DFT results

Pr2O2S (space group P-3m1) was studied in r2SCAN meta-GGA, where its bulk modulus equals 112 GPa.

Within r2SCAN meta-GGA, Ca2AuSi2 (space group C2/m) is found to have a bulk modulus of 44 GPa.

Within r2SCAN meta-GGA, RbZnAuS2 (space group Cccm) is found to have a bulk modulus of 27 GPa.

Within r2SCAN meta-GGA, Ti3Rh2Sn3 (space group P-62m) is found to have a bulk modulus of 133 GPa.

Within r2SCAN meta-GGA, MnNiSi2 (space group P21) is found to have a bulk modulus of 185 GPa.

Within DFT (PBEsol), Zr4RhCu (space group Cmmm) is found to have a bulk modulus of 135 GPa.

Within r2SCAN meta-GGA, LaHfB4 (space group P6/mmm) is found to have a bulk modulus of 180 GPa.

GaSbS3 (space group Pnma) was studied in r²SCAN+rVV10, where its bulk modulus equals 25 GPa.

Within r²SCAN+rVV10, Ga3O3N (space group R-3m) is found to have a bulk modulus of 218 GPa.

Within r²SCAN+rVV10, AgIn3Sb2Se2 (space group P-4m2) is found to have a bulk modulus of 49 GPa.

Within r²SCAN+rVV10, Mg2PdAgSnSb (space group Pmm2) is found to have a bulk modulus of 77 GPa.

Within r2SCAN meta-GGA, Zr5Ge3Te (space group Cmcm) is found to have a bulk modulus of 124 GPa.

CaY2Sn9 (space group P4/mmm) was studied in r2SCAN meta-GGA, where its bulk modulus equals 58 GPa.

NaSr3Si4 (space group Pmm2) was studied in r2SCAN meta-GGA, where its bulk modulus equals 44 GPa.

Within PBE+D3, CeSn3 (space group Pm-3m) is found to have a bulk modulus of 67 GPa. In the lab, CeSn3 (Pm-3m) shows a bulk modulus of 54 GPa.

Within r2SCAN meta-GGA, RhRuS4 (space group P21/c) is found to have a bulk modulus of 154 GPa.